Simulation summary

At the r²SCAN level, SrMn2P2 in I4/mmm shows an isochoric heat capacity (50 K) of 31.5 J/(mol K), an isochoric heat capacity (100 K) of 70.0 J/(mol K), an isochoric heat capacity (200 K) of 104.0 J/(mol K), an isochoric heat capacity (298 K) of 114.5 J/(mol K), an isochoric heat capacity (600 K) of 122.0 J/(mol K) and an isochoric heat capacity (1000 K) of 123.5 J/(mol K). According to r²SCAN, Rb2Bi2(SeO3)3F2 in Cm has an isochoric heat capacity (50 K) of 121 J/(mol K), an isochoric heat capacity (100 K) of 221 J/(mol K), an isochoric heat capacity (200 K) of 320 J/(mol K), an isochoric heat capacity (298 K) of 369 J/(mol K), an isochoric heat capacity (600 K) of 423 J/(mol K) and an isochoric heat capacity (1000 K) of 439 J/(mol K). At the r2SCAN+rVV10 level, WMoS4 in P-3m1 shows an isochoric heat capacity (50 K) of 16.8 J/(mol K), an isochoric heat capacity (100 K) of 50.4 J/(mol K), an isochoric heat capacity (200 K) of 103.2 J/(mol K), an isochoric heat capacity (298 K) of 125.4 J/(mol K), an isochoric heat capacity (600 K) of 142.8 J/(mol K) and an isochoric heat capacity (1000 K) of 147.0 J/(mol K). According to r²SCAN, BaSrMgSi2O7 in P2_1 has an isochoric heat capacity (50 K) of 40 J/(mol K), an isochoric heat capacity (100 K) of 95 J/(mol K), an isochoric heat capacity (200 K) of 168 J/(mol K), an isochoric heat capacity (298 K) of 211 J/(mol K), an isochoric heat capacity (600 K) of 268 J/(mol K) and an isochoric heat capacity (1000 K) of 287 J/(mol K). At the r²SCAN level, Ga4SnO8 in C2/m shows an isochoric heat capacity (50 K) of 27 J/(mol K), an isochoric heat capacity (100 K) of 90 J/(mol K), an isochoric heat capacity (200 K) of 183 J/(mol K), an isochoric heat capacity (298 K) of 238 J/(mol K), an isochoric heat capacity (600 K) of 296 J/(mol K) and an isochoric heat capacity (1000 K) of 313 J/(mol K). According to r2SCAN+rVV10, In7AlAs8 in F-43m has an isochoric heat capacity (50 K) of 139 J/(mol K), an isochoric heat capacity (100 K) of 261 J/(mol K), an isochoric heat capacity (200 K) of 352 J/(mol K), an isochoric heat capacity (298 K) of 376 J/(mol K), an isochoric heat capacity (600 K) of 394 J/(mol K) and an isochoric heat capacity (1000 K) of 397 J/(mol K). According to r²SCAN, Ba3P6O6N8 in P-3 has an isochoric heat capacity (50 K) of 60 J/(mol K), an isochoric heat capacity (100 K) of 140 J/(mol K), an isochoric heat capacity (200 K) of 269 J/(mol K), an isochoric heat capacity (298 K) of 354 J/(mol K), an isochoric heat capacity (600 K) of 485 J/(mol K) and an isochoric heat capacity (1000 K) of 538 J/(mol K). At the r²SCAN level, Al4SnS7 in Pc shows an isochoric heat capacity (50 K) of 60 J/(mol K), an isochoric heat capacity (100 K) of 130 J/(mol K), an isochoric heat capacity (200 K) of 217 J/(mol K), an isochoric heat capacity (298 K) of 254 J/(mol K), an isochoric heat capacity (600 K) of 287 J/(mol K) and an isochoric heat capacity (1000 K) of 295 J/(mol K). According to r²SCAN, Rb3MnH5 in I4/mcm has an isochoric heat capacity (50 K) of 71.1 J/(mol K), an isochoric heat capacity (100 K) of 99.9 J/(mol K), an isochoric heat capacity (200 K) of 135.9 J/(mol K), an isochoric heat capacity (298 K) of 159.3 J/(mol K), an isochoric heat capacity (600 K) of 195.3 J/(mol K) and an isochoric heat capacity (1000 K) of 211.5 J/(mol K). At the r²SCAN level, herbertsmithite (Cu3Zn(OH)6Cl2) shows an isochoric heat capacity (50 K) of 54 J/(mol K), an isochoric heat capacity (100 K) of 128 J/(mol K), an isochoric heat capacity (200 K) of 223 J/(mol K), an isochoric heat capacity (298 K) of 281 J/(mol K), an isochoric heat capacity (600 K) of 356 J/(mol K) and an isochoric heat capacity (1000 K) of 391 J/(mol K). At the r²SCAN level, DyCuOSe in P4/nmm shows an isochoric heat capacity (50 K) of 34.0 J/(mol K), an isochoric heat capacity (100 K) of 60.0 J/(mol K), an isochoric heat capacity (200 K) of 80.8 J/(mol K), an isochoric heat capacity (298 K) of 89.2 J/(mol K), an isochoric heat capacity (600 K) of 96.8 J/(mol K) and an isochoric heat capacity (1000 K) of 98.8 J/(mol K). According to r2SCAN+rVV10, scandium oxide bromide (ScOBr) in Pmmn has an isochoric heat capacity (50 K) of 15.9 J/(mol K), an isochoric heat capacity (100 K) of 32.1 J/(mol K), an isochoric heat capacity (200 K) of 53.1 J/(mol K), an isochoric heat capacity (298 K) of 62.7 J/(mol K), an isochoric heat capacity (600 K) of 71.4 J/(mol K) and an isochoric heat capacity (1000 K) of 73.5 J/(mol K). According to r2SCAN+U+rVV10, MgCr2F12 in P-1 has an isochoric heat capacity (50 K) of 58 J/(mol K), an isochoric heat capacity (100 K) of 134 J/(mol K), an isochoric heat capacity (200 K) of 238 J/(mol K), an isochoric heat capacity (298 K) of 292 J/(mol K), an isochoric heat capacity (600 K) of 348 J/(mol K) and an isochoric heat capacity (1000 K) of 364 J/(mol K). According to r²SCAN, SrSc2F8 in C2/m has an isochoric heat capacity (50 K) of 32 J/(mol K), an isochoric heat capacity (100 K) of 99 J/(mol K), an isochoric heat capacity (200 K) of 192 J/(mol K), an isochoric heat capacity (298 K) of 231 J/(mol K), an isochoric heat capacity (600 K) of 262 J/(mol K) and an isochoric heat capacity (1000 K) of 270 J/(mol K). According to r2SCAN+rVV10, strontium phosphinate (Sr(H2PO2)2) in C2/c has an isochoric heat capacity (50 K) of 30 J/(mol K), an isochoric heat capacity (100 K) of 75 J/(mol K), an isochoric heat capacity (200 K) of 118 J/(mol K), an isochoric heat capacity (298 K) of 145 J/(mol K), an isochoric heat capacity (600 K) of 202 J/(mol K) and an isochoric heat capacity (1000 K) of 236 J/(mol K). At the r²SCAN level, Na3BeAlSi2O8 in P21212 shows an isochoric heat capacity (50 K) of 30 J/(mol K), an isochoric heat capacity (100 K) of 96 J/(mol K), an isochoric heat capacity (200 K) of 192 J/(mol K), an isochoric heat capacity (298 K) of 250 J/(mol K), an isochoric heat capacity (600 K) of 328 J/(mol K) and an isochoric heat capacity (1000 K) of 356 J/(mol K).